First-principles data

Within r²SCAN+rVV10, Ba$_{2}$SnSbP (P2$_{1}$/m, #11) is found to have a unit cell volume of 373.3 Å³ and a number of formula units Z of 2.
Cr$_{2}$CoNi$_{5}$ (I4/mmm, #139) was studied in PET-OMat-S (machine-learned potential), where its cell volume (Z = 2) equals 175.8 Å³.
HfV2O6 (Pbcn) was studied in HSEsol, where its unit cell volume (Z = 4) equals 355.7 Å³ and its volume per atom equals 9.880 Å³.
Within DFT-PBEsol, TcRuAl$_{2}$ (P4/mmm, #123) is found to have a conventional cell volume of 217.3 Å³, a number of formula units Z of 4 and a volume per atom of 13.58 Å³.
Mo6PtRh (Pm-3) was studied in DFT-HSE06, where its conventional cell volume equals 121.1 Å³ and its number of atoms in the cell equals 8.
Within DFT-r2SCAN, PdAu6 (R-3m) is found to have a cell volume V (hexagonal axes, Z = 3) of 361.8 Å³.
Within PBEsol+U, BeAg2TiSe4 (I-42m) is found to have a cell volume (16 atoms) of 364.9 Å³.
Y2ScPt6Pd3 (C2/m) was studied in DFT-PBEsol, where its volume of the conventional unit cell (24 atoms) equals 391.2 Å³.
ReCl5 (P21/c) was studied in r²SCAN+rVV10, where its cell volume V (48 atoms) equals 1168 Å³.
In$_{3}$Se$_{2}$S$_{2}$ (C2/m, #12) was studied in r²SCAN+D3(BJ), where its unit cell volume (14 atoms) equals 328.7 Å³ and its volume per atom equals 23.48 Å³.
Y3Pt2In3 (P-62m) was studied in r²SCAN+rVV10, where its unit cell volume (Z = 1) equals 183.8 Å³.
Within DFT-PBEsol, Sc$_{6}$TaO$_{12}$ (R$\bar{3}$, #148) is found to have a volume of the unit cell (hexagonal axes) of 645.5 Å³ and a number of atoms in the cell of 57.
Hf3ReS8 (No. 187) was studied in optB88-vdW, where its conventional cell volume (12 atoms) equals 253.3 Å³ and its volume per atom equals 21.11 Å³.
Within r²SCAN+rVV10, Fe$_{2}$VBr$_{6}$ (C2/m, #12) is found to have a unit cell volume (Z = 2) of 452.7 Å³.
Within DFT-r2SCAN, YNiGa (Pnma) is found to have a cell volume of 213.8 Å³ and a number of atoms in the cell of 12.
Ti$_{10}$O$_{13}$N$_{3}$ (Cmcm, #63) was studied in DFT-r2SCAN, where its unit cell volume equals 1159 Å³ and its number of formula units Z equals 4.
Within DFT-r2SCAN, Sc$_{8}$As$_{4}$Se$_{3}$ (C2/m, #12) is found to have a unit cell volume (Z = 2) of 639.6 Å³.
Co3S4 (Fd-3m) was studied in PET-OMat-S (machine-learned potential), where its cell volume equals 800.7 Å³ and its number of formula units Z equals 8.
Within r²SCAN+rVV10, InSn2GeTe4 (P2/m) is found to have a unit cell volume of 237.4 Å³ and a number of atoms in the cell of 8.
PtCo$_{3}$ (Pm$\bar{3}$m, #221) was studied in rSCAN, where its conventional cell volume equals 48.58 Å³ and its number of atoms in the cell equals 4.
Within r²SCAN+rVV10, kieserite-type MgSeO$_{4}$·H$_{2}$O is found to have a cell volume V (Z = 4) of 378.4 Å³.
Zr$_{3}$ReAl$_{3}$Si$_{2}$ (P$\bar{6}$2m, #189) was studied in rMS-RPBEl, where its cell volume equals 156.5 Å³ and its number of atoms in the cell equals 9.
Within DFT-r2SCAN, Zr$_{3}$Pd$_{3}$Sb$_{4}$ (I$\bar{4}$3d, #220) is found to have a unit-cell volume of 836.0 Å³, a number of atoms in the cell of 40 and a volume per atom of 20.90 Å³.
Within DFT-r2SCAN, SrCo$_{2}$Ga$_{2}$ (I4/mmm, #139) is found to have a unit cell volume (10 atoms) of 183.7 Å³.